{"compound": "LiSr2Ge3", "space_group": "#58", "method": "r²SCAN", "ΔE_hull [meV atom⁻¹]": 0.0, "atomization energy per atom [eV per atom]": 3.45, "DOS at EF [per eV per atom]": 0.18, "bare linear specific-heat coefficient γb [mJ/(mol K²)]": 2.58, "density [g/cm^3]": 4.38}
{"compound": "Ba2MgPt2", "space_group": "#71", "method": "r²SCAN", "ΔE_hull [meV atom⁻¹]": 82, "atomization energy per atom [eV per atom]": 4.16, "DOS at EF [per eV per atom]": 0.60, "bare linear specific-heat coefficient γb [mJ/(mol K²)]": 7.15, "density [g/cm^3]": 8.33, "formation energy per atom including spin-orbit coupling [eV per atom]": -0.691}
{"compound": "Ca2AgBi", "space_group": "P4/mmm", "method": "r2SCAN+rVV10", "ΔE_hull [meV atom⁻¹]": 128, "atomization energy per atom [eV per atom]": 3.18, "DOS at EF [per eV per atom]": 0.27, "bare linear specific-heat coefficient γb [mJ/(mol K²)]": 2.56, "density [g/cm^3]": 6.06, "formation energy per atom including spin-orbit coupling [eV per atom]": -0.634}
{"compound": "Y2NiSn", "space_group": "P21/m", "method": "r²SCAN", "ΔE_hull [meV atom⁻¹]": 74, "atomization energy per atom [eV per atom]": 4.66, "DOS at EF [per eV per atom]": 0.36, "bare linear specific-heat coefficient γb [mJ/(mol K²)]": 3.40, "density [g/cm^3]": 6.11, "formation energy per atom including spin-orbit coupling [eV per atom]": -0.622}
{"compound": "Hf2Ta3Ga4", "space_group": "#14", "method": "r²SCAN", "ΔE_hull [meV atom⁻¹]": 0.0, "atomization energy per atom [eV per atom]": 5.80, "DOS at EF [per eV per atom]": 0.48, "bare linear specific-heat coefficient γb [mJ/(mol K²)]": 10.26, "density [g/cm^3]": 12.52, "formation energy per atom including spin-orbit coupling [eV per atom]": -0.476}
{"compound": "Sr4Zn3In", "space_group": "I4/mmm", "method": "r²SCAN", "ΔE_hull [meV atom⁻¹]": 50, "atomization energy per atom [eV per atom]": 2.01, "DOS at EF [per eV per atom]": 0.57, "bare linear specific-heat coefficient γb [mJ/(mol K²)]": 10.80, "density [g/cm^3]": 4.50}
{"compound": "Ca2Pd2P", "space_group": "#71", "method": "r²SCAN", "ΔE_hull [meV atom⁻¹]": 101, "atomization energy per atom [eV per atom]": 4.04, "DOS at EF [per eV per atom]": 0.20, "bare linear specific-heat coefficient γb [mJ/(mol K²)]": 2.35, "density [g/cm^3]": 5.38}
{"compound": "VCoAl", "space_group": "#63", "method": "r²SCAN", "ΔE_hull [meV atom⁻¹]": 48, "atomization energy per atom [eV per atom]": 4.70, "DOS at EF [per eV per atom]": 0.43, "bare linear specific-heat coefficient γb [mJ/(mol K²)]": 3.06, "density [g/cm^3]": 6.27}
{"compound": "CoNiIr2", "space_group": "Cm", "method": "r²SCAN", "ΔE_hull [meV atom⁻¹]": 54, "atomization energy per atom [eV per atom]": 5.87, "DOS at EF [per eV per atom]": 1.17, "bare linear specific-heat coefficient γb [mJ/(mol K²)]": 11.00, "density [g/cm^3]": 16.56, "formation energy per atom including spin-orbit coupling [eV per atom]": 0.030}
{"compound": "DyCrB4", "space_group": "#55", "method": "r²SCAN", "ΔE_hull [meV atom⁻¹]": 0.0, "DOS at EF [per eV per atom]": 0.04, "bare linear specific-heat coefficient γb [mJ/(mol K²)]": 0.54, "density [g/cm^3]": 7.28, "net magnetic moment excluding 4f moments [μB per formula unit]": 0.00}
{"compound": "La3CoIn", "space_group": "#194", "method": "r²SCAN", "ΔE_hull [meV atom⁻¹]": 1, "atomization energy per atom [eV per atom]": 4.12, "DOS at EF [per eV per atom]": 0.71, "bare linear specific-heat coefficient γb [mJ/(mol K²)]": 8.35, "density [g/cm^3]": 6.88}
{"compound": "TiRh3", "space_group": "#194", "experiment": "TiRh3 (Pm-3m): Sommerfeld coefficient = 11.4 mJ/(mol K²) (low-temperature specific heat), density = 10.51 g/cm³", "method": "r²SCAN", "ΔE_hull [meV atom⁻¹]": 23, "atomization energy per atom [eV per atom]": 5.90, "DOS at EF [per eV per atom]": 0.76, "bare linear specific-heat coefficient γb [mJ/(mol K²)]": 7.16, "density [g/cm^3]": 10.58}
{"compound": "Pd5Ga3", "space_group": "#65", "method": "r²SCAN", "ΔE_hull [meV atom⁻¹]": 29, "atomization energy per atom [eV per atom]": 4.25, "DOS at EF [per eV per atom]": 0.34, "bare linear specific-heat coefficient γb [mJ/(mol K²)]": 6.40, "density [g/cm^3]": 10.56}
{"compound": "WMo2Fe", "space_group": "#65", "method": "r²SCAN", "ΔE_hull [meV atom⁻¹]": 91, "atomization energy per atom [eV per atom]": 5.89, "DOS at EF [per eV per atom]": 0.51, "bare linear specific-heat coefficient γb [mJ/(mol K²)]": 4.80, "density [g/cm^3]": 12.07, "formation energy per atom including spin-orbit coupling [eV per atom]": 0.092}
{"compound": "Hf5ZrN5", "space_group": "C2/m", "method": "r²SCAN", "ΔE_hull [meV atom⁻¹]": 49, "atomization energy per atom [eV per atom]": 7.33, "DOS at EF [per eV per atom]": 0.30, "bare linear specific-heat coefficient γb [mJ/(mol K²)]": 7.9, "density [g/cm^3]": 12.53, "formation energy per atom including spin-orbit coupling [eV per atom]": -1.745}
{"compound": "Y8InAl2", "space_group": "#71", "method": "r²SCAN", "ΔE_hull [meV atom⁻¹]": 93, "atomization energy per atom [eV per atom]": 4.10, "DOS at EF [per eV per atom]": 0.73, "bare linear specific-heat coefficient γb [mJ/(mol K²)]": 18.9, "density [g/cm^3]": 4.65}
{"compound": "Re5Co2P12", "space_group": "#58", "method": "r²SCAN", "ΔE_hull [meV atom⁻¹]": 0.0, "atomization energy per atom [eV per atom]": 5.09, "DOS at EF [per eV per atom]": 0.24, "bare linear specific-heat coefficient γb [mJ/(mol K²)]": 10.8, "density [g/cm^3]": 8.75, "formation energy per atom including spin-orbit coupling [eV per atom]": -0.442}
{"compound": "Ni3Sb2Se2", "space_group": "#12", "method": "r²SCAN", "ΔE_hull [meV atom⁻¹]": 46, "atomization energy per atom [eV per atom]": 3.71, "DOS at EF [per eV per atom]": 0.60, "bare linear specific-heat coefficient γb [mJ/(mol K²)]": 9.87, "density [g/cm^3]": 7.66, "formation energy per atom including spin-orbit coupling [eV per atom]": -0.260}
{"compound": "TmNiSn", "space_group": "#62", "method": "r²SCAN", "remark": "4f levels left out", "ΔE_hull [meV atom⁻¹]": 0.0, "DOS at EF [per eV per atom]": 0.48, "bare linear specific-heat coefficient γb [mJ/(mol K²)]": 3.42, "density [g/cm^3]": 9.85, "formation energy per atom including spin-orbit coupling [eV per atom]": -0.707}
{"compound": "ScNiPb", "space_group": "P-62m", "method": "r²SCAN", "ΔE_hull [meV atom⁻¹]": 23, "atomization energy per atom [eV per atom]": 4.25, "DOS at EF [per eV per atom]": 0.29, "bare linear specific-heat coefficient γb [mJ/(mol K²)]": 2.04, "density [g/cm^3]": 9.32, "formation energy per atom including spin-orbit coupling [eV per atom]": -0.424}
{"compound": "Zr2TaGa2", "space_group": "P4/mbm", "method": "r²SCAN", "ΔE_hull [meV atom⁻¹]": 55, "atomization energy per atom [eV per atom]": 5.53, "DOS at EF [per eV per atom]": 0.69, "bare linear specific-heat coefficient γb [mJ/(mol K²)]": 8.10, "density [g/cm^3]": 8.94, "formation energy per atom including spin-orbit coupling [eV per atom]": -0.527}
{"compound": "Sr2Pt", "space_group": "#58", "method": "r²SCAN", "ΔE_hull [meV atom⁻¹]": 12, "atomization energy per atom [eV per atom]": 3.79, "DOS at EF [per eV per atom]": 0.26, "bare linear specific-heat coefficient γb [mJ/(mol K²)]": 1.83, "density [g/cm^3]": 5.44, "formation energy per atom including spin-orbit coupling [eV per atom]": -0.650}
{"compound": "Ti3Pt2In3", "space_group": "#189", "method": "r²SCAN", "ΔE_hull [meV atom⁻¹]": 0.0, "atomization energy per atom [eV per atom]": 4.72, "DOS at EF [per eV per atom]": 0.34, "bare linear specific-heat coefficient γb [mJ/(mol K²)]": 6.32, "density [g/cm^3]": 10.07, "formation energy per atom including spin-orbit coupling [eV per atom]": -0.637}
{"compound": "La2MnNi4Ge3", "space_group": "#115", "method": "r²SCAN", "ΔE_hull [meV atom⁻¹]": 32, "atomization energy per atom [eV per atom]": 4.74, "DOS at EF [per eV per atom]": 0.55, "bare linear specific-heat coefficient γb [mJ/(mol K²)]": 12.9, "density [g/cm^3]": 7.63}
{"compound": "Ti3SnH2", "space_group": "#40", "method": "r²SCAN", "ΔE_hull [meV atom⁻¹]": 12, "atomization energy per atom [eV per atom]": 4.14, "DOS at EF [per eV per atom]": 0.57, "bare linear specific-heat coefficient γb [mJ/(mol K²)]": 8.10, "density [g/cm^3]": 5.77, "formation energy per atom including spin-orbit coupling [eV per atom]": -0.473}
{"compound": "Ca2LaSn", "space_group": "#123", "method": "r²SCAN", "ΔE_hull [meV atom⁻¹]": 94, "atomization energy per atom [eV per atom]": 3.32, "DOS at EF [per eV per atom]": 0.54, "bare linear specific-heat coefficient γb [mJ/(mol K²)]": 5.08, "density [g/cm^3]": 4.32, "formation energy per atom including spin-orbit coupling [eV per atom]": -0.482}
{"compound": "Ca3Cu2Ge4", "space_group": "#12", "method": "r²SCAN", "ΔE_hull [meV atom⁻¹]": 3, "atomization energy per atom [eV per atom]": 3.85, "DOS at EF [per eV per atom]": 0.37, "bare linear specific-heat coefficient γb [mJ/(mol K²)]": 7.83, "density [g/cm^3]": 4.67}
{"compound": "NiPtGa", "space_group": "#62", "method": "r²SCAN", "ΔE_hull [meV atom⁻¹]": 18, "atomization energy per atom [eV per atom]": 4.87, "DOS at EF [per eV per atom]": 0.48, "bare linear specific-heat coefficient γb [mJ/(mol K²)]": 3.42, "density [g/cm^3]": 13.54, "formation energy per atom including spin-orbit coupling [eV per atom]": -0.461}
{"compound": "Y5Bi3", "space_group": "Pnma", "method": "r2SCAN+rVV10", "ΔE_hull [meV atom⁻¹]": 0.0, "atomization energy per atom [eV per atom]": 4.56, "DOS at EF [per eV per atom]": 0.43, "bare linear specific-heat coefficient γb [mJ/(mol K²)]": 8.16, "density [g/cm^3]": 7.60, "formation energy per atom including spin-orbit coupling [eV per atom]": -0.863}
{"compound": "LaAuZnIn", "space_group": "#216", "method": "r²SCAN", "ΔE_hull [meV atom⁻¹]": 88, "atomization energy per atom [eV per atom]": 3.40, "DOS at EF [per eV per atom]": 0.42, "bare linear specific-heat coefficient γb [mJ/(mol K²)]": 4.00, "density [g/cm^3]": 9.46, "formation energy per atom including spin-orbit coupling [eV per atom]": -0.603}
{"compound": "TaRh2Pt", "space_group": "#123", "method": "r²SCAN", "ΔE_hull [meV atom⁻¹]": 0.0, "atomization energy per atom [eV per atom]": 6.85, "DOS at EF [per eV per atom]": 0.68, "bare linear specific-heat coefficient γb [mJ/(mol K²)]": 6.40, "density [g/cm^3]": 16.35, "formation energy per atom including spin-orbit coupling [eV per atom]": -0.722}
{"compound": "Cu3Ag2Au3", "space_group": "#71", "method": "r²SCAN", "ΔE_hull [meV atom⁻¹]": 43, "atomization energy per atom [eV per atom]": 3.48, "DOS at EF [per eV per atom]": 0.27, "bare linear specific-heat coefficient γb [mJ/(mol K²)]": 5.12, "density [g/cm^3]": 13.58, "formation energy per atom including spin-orbit coupling [eV per atom]": -0.025}